Calculated properties

* Pd2ZnAl8 (C2/m): DFT-r2SCAN real part ε1 of the complex permittivity for 633 nm light -8.5, imaginary part of the dielectric function at 633 nm 39
* Rh3TbC (Pm-3m): DFT-r2SCAN real part ε1 of the complex permittivity for 633 nm light 16, imaginary part of the dielectric function at 633 nm 21
* BaMg2AuIn (I4mm): DFT-r2SCAN real part ε1 of the complex permittivity for 633 nm light -7.9, imaginary part of the dielectric function at 633 nm 15
* Pd2SrBa2 (P4/mbm): DFT-r2SCAN real part ε1 of the complex permittivity for 633 nm light 2.8, imaginary part of the dielectric function at 633 nm 14
* Zn2Ni5Ta (I4/mmm): DFT-r2SCAN real part ε1 of the complex permittivity for 633 nm light 5.6, imaginary part of the dielectric function at 633 nm 47
* NbSc2MgN4 (P2/m): DFT-r2SCAN real part ε1 of the complex permittivity for 633 nm light 3.9, imaginary part of the dielectric function at 633 nm 1.8
* TaFeRuPt (Pmmm): DFT-r2SCAN real part ε1 of the complex permittivity for 633 nm light 17, imaginary part of the dielectric function at 633 nm 34
* Ni5Pt (P4/mmm): DFT-r2SCAN real part ε1 of the complex permittivity for 633 nm light -17, imaginary part of the dielectric function at 633 nm 20
* Ti4NbNi (P4/mmm): DFT-r2SCAN real part ε1 of the complex permittivity for 633 nm light -7.0, imaginary part of the dielectric function at 633 nm 24
* CuVTi2N (P4/mmm): DFT-r2SCAN real part ε1 of the complex permittivity for 633 nm light 5.6, imaginary part of the dielectric function at 633 nm 25
* Bi4Ca10O3 (I4/mmm): r²SCAN+rVV10 real part ε1 of the complex permittivity for 633 nm light 5.7, imaginary part of the dielectric function at 633 nm 0.69
* AuPtSr3 (Cmmm): DFT-r2SCAN real part ε1 of the complex permittivity for 633 nm light -5.1, imaginary part of the dielectric function at 633 nm 10